Simulation summary

BiZn$_2$Mn$_2$GaTe$_4$ [Imm2, No. 44] by hybrid DFT (HSE06) => computed smallest direct gap 1.56 eV
In$_2$Sn$_2$O$_7$ [Fd$\bar{3}$m, No. 227], n-type carriers by r²SCAN with spin–orbit coupling => maximum power factor per unit relaxation time (PF/τ) at 300 K 1.8 ×10¹⁰ W/(m K² s), maximum power factor per unit relaxation time (PF/τ) at 600 K 4.8 ×10¹⁰ W/(m K² s), maximum power factor per unit relaxation time (PF/τ) at 900 K 8.7 ×10¹⁰ W/(m K² s)
Cu3AsS4 [Pmn21], interstitial Cu, in the growth that favours it most by r²SCAN with HSE06 band edges => ΔH$_f$ (E$_F$ = E$_{VBM}$ + E$_g$/2) 1.60 eV
Na3AgO2 [Ibam], N on O's site by hybrid DFT (HSE06) => acceptor ionization energy (0/-1) 1.70 eV, charge-state transition level (0/-1) under the CBM 0.58 eV
AgClF [P4$_1$, No. 76] by DFT (r2SCAN) => max. atomic moment 0.34 μ_B, volume magnetization μ$_{0M}$ 0.00 T, energy change from FM to the most stable non-FM ordering -30 meV per magnetic atom
K$_2$VBr$_2$F$_4$ [Fmmm, No. 69] by r²SCAN+U => m*$_{DOS}$ (electrons) 12 m₀, effective conduction band density of states (300 K) 1e+21 per cm³, separation between the lowest conduction band and the next one of the same spin 0.23 eV, spin splitting between the conduction band edges 0.70 eV, m$_h$ 7.0 m₀, effective hole mass for density of states calculations 4.4 m₀
Cs2CaTa2O7 [I4/mmm] by r²SCAN shifted to the HSE06 gap => ordinary index n$_o$ at 589 nm (E ⊥ c) 2.00, index of refraction along c at a wavelength of 589 nm 2.04
pyrite-type silicon dioxide, under 6 GPa pressure by PET-OMAD-S (machine-learned potential) => lowest zone-center optical phonon frequency (negative if imaginary) 327.7 cm-1
AlIn$_3$N$_4$ [P$\bar{4}$3m, No. 215] by HISS => lowest zone-center optical phonon frequency (negative if imaginary) 135.2 cm-1
amorphous Si$_{0.4}$N$_{0.4}$O$_{0.2}$, Cd$_\text{Si}$ by hybrid DFT (HSE06) (remark: this method failed its lab check in oxides; a learned potential made the glass) => standard deviation of the thermodynamic transition level ε(-1/-2) with respect to the VBM, over sites 0.33 eV
Bi$_2$FeO(SeO$_3$)$_2$Cl$_3$ [P2$_1$/m, No. 11] by r²SCAN+U+rVV10 (remark: without LO-TO splitting) => ω$_{max}$(Γ) 817 cm-1
Bi$_4$V$_2$O$_{11}$ [Cm, No. 8], v$_\text{O}$, Wyck. 2a, frac. coords. 0.92 0 0.75 by r²SCAN with HSE06 band edges (remark: further charges may be stable; The perfect crystal gains by a distortion that a defect or a carrier set off in another calculation, so it is probably unstable at 0 K, and these numbers are for the undistorted form) => no. of unpaired electrons for defect charge +2 0.00, no. of unpaired electrons for defect charge +1 1
CuNbW2Te6 [#36] by hybrid DFT (HSE06) => computed E$_{gap}$ 0.68 eV
Y$_3$Mg$_3$PtCuAu [P$\bar{6}$, No. 174] by DFT (r2SCAN) => principal component of the electric field gradient at the yttrium site 4.48 ×10²¹ V/m², Y-site field-gradient asymmetry parameter 0.11, principal component of the electric field gradient at the magnesium site -0.33 ×10²¹ V/m², Mg-site field-gradient asymmetry parameter 0.59, magnitude of e²qQ/h at the Mg site 1.57 MHz, highest NQR transition frequency for Mg 0.444 MHz
(103) CuGaAl$_4$Se$_8$ surface [P$\bar{4}$2m, No. 111], top layer 2 Se, then 2 Al by DFT (r2SCAN) => surface energy per unit area 0.58 J m-2
Na3BP2 [P21/c], P vacancy, site 4e at 0.45 0.06 0.73 by hybrid DFT (HSE06) (remark: further charges may be stable) => charge-state transition level (+1/0) referenced to the VBM 1.82 eV, donor ionization energy (+1/0) 0.79 eV, acceptor ionization energy (0/-1) 2.34 eV, charge-state transition level (0/-1) under the CBM 0.26 eV